[r2SCAN] Fr3KF4 (Cmmm): splitting of the top two valence bands = 0.00 eV
[PBEsol] GaCo4Y (F-43m): average volume per atom = 13 Å³ per atom
[r2SCAN] Al2Ca6N (I4/mmm): saturation magnetisation μ_0M_s = 0.078 T, spin polarization ratio at the Fermi level = 16 %
[r2SCAN] IrCaP (Pmc21): orbital-resolved DOS at EF for Ca 3d (eV⁻¹ per Ca atom) = 0.23, orbital-resolved DOS at EF for Ir 5d (eV⁻¹ per Ir atom) = 0.59, orbital-resolved DOS at EF for P 3p (eV⁻¹ per P atom) = 0.48
[r2SCAN] InMgY2 (P4/mmm): resistivity–mean free path product along the worst axis = 18.1 ×10⁻¹⁶ Ω m²
[r2SCAN] ZnMgO2 (I-42d): frequency of the most intense IR-active phonon = 441 cm⁻¹, IIR of the strongest band = 671 km/mol, combined IR intensity of all vibrational modes = 1982 km/mol, maximum polar-mode LO frequency ωLO = 661 cm⁻¹
[r2SCAN+U] Pt2NiZnO6 (Cmmm): CBM effective mass = 2.70 m0
[r2SCAN] IrNiZrSc (F-43m): orbital-resolved DOS at EF for Sc 3d (eV⁻¹ per Sc atom) = 0.44, orbital-resolved DOS at EF for Zr 4d (eV⁻¹ per Zr atom) = 0.77, orbital-resolved DOS at EF for Ni 3d (eV⁻¹ per Ni atom) = 0.72, orbital-resolved DOS at EF for Ir 5d (eV⁻¹ per Ir atom) = 0.40
[r2SCAN+rVV10 with HSE06 band edges] BaAsSe3 (P21/c), Sb on Se's site, site 4e at 0.36 0.5 0.27, in the growth that favours it most (remark: further charges may be stable): formation energy at the VBM for charge state +1 = 1.54 eV, formation energy at the VBM for charge state 0 = 2.20 eV, formation energy at the VBM for charge state -1 = 3.44 eV
[MGGAC] Ni2InTiO6 (R3): magnetization M = 0.3 μB per atom
[r2SCAN] IrFeCaGe2 (I-4m2): DOS within ~0.2 eV of EF = 0.528 states/eV per atom, near-EF spin polarization = -9.87 %, largest atomic spin magnetic moment = 2.789 Bohr magnetons
[r2SCAN] AuCo2Ge4 (R-3m), (10-11) facet, outermost layer Ge, subsurface Ge and Co: specific surface energy = 1.0 J/m^2
[r2SCAN with HSE06 band edges] SrSi7P10 (P1), point defect P_Si, 1a site at x = 0.67, y = 0.38, z = 0.17, growth conditions giving the lowest defect formation energy (remark: further charges may be stable): formation energy ΔEf with the Fermi level at the center of the bandgap = 0.57 eV
[LDA] Ga3InSb3As (Cm): DOS within ~0.2 eV of EF = 0.035 states/eV per atom
[HSE06] FeC6N6H4 (P21/c): calculated band-gap energy = 6.2 eV
[HSE06] TiZrO4 (Pmma), SL with (m, n) = (2, 2): average distance from Zr to its 6 nearest neighbors = 2.078 Å